compound	theory	result
P3121 GeO2(10-11) on Pnma GeSe(100)	r²SCAN+rVV10	shortest distance across the interface 1.79 angstrom
monoclinic MoO2(10-1) on rhombohedral InBO3(10-11)	r²SCAN+rVV10	shortest distance across the interface 2.03 angstrom; interfacial dipole shift 1.61 eV
SiO2(001) (P41212) on tetragonal TeO2(100)	r²SCAN+rVV10	shortest distance across the interface 1.63 angstrom
Fm-3m Au(111) on P42/mnm MgH2(101)	r²SCAN+rVV10	shortest distance across the interface 1.69 angstrom; interfacial dipole shift 1.44 eV
Fm-3m Cu(111) on P63/mmc Li3P(10-10), fit 2	r²SCAN+rVV10	shortest distance across the interface 2.34 angstrom; interfacial dipole shift 2.66 eV
hexagonal Mg(0001) on cubic SrN2O6(111)	r²SCAN+rVV10	shortest distance across the interface 1.88 angstrom; interfacial dipole shift -1.29 eV
cubic BaF2(110) on orthorhombic La3TaO7(001)	r²SCAN+rVV10	shortest distance across the interface 2.04 angstrom
Fm-3m Ag(110) on Pnma Ca3AsN(100)	r²SCAN+rVV10	shortest distance across the interface 2.16 angstrom; interfacial dipole shift 2.45 eV
hexagonal Ru(0001) on hexagonal GaS(0001)	r²SCAN+rVV10	shortest distance across the interface 2.39 angstrom; interfacial dipole shift 0.67 eV
cubic TaC(100) on rhombohedral MoS2(0001)	r²SCAN+rVV10	shortest distance across the interface 2.77 angstrom; interfacial dipole shift -0.99 eV
F-43m InAs(100) on P-4m2 InGaAs2(001) [zincblende (100)], fit 4	r²SCAN+rVV10	minimum film–substrate interatomic distance 2.47 angstrom
cubic MgAl2O4(100) on tetragonal InGaP2(001) [zincblende (100)], coincidence cell 3	r²SCAN+rVV10	shortest distance across the interface 1.90 angstrom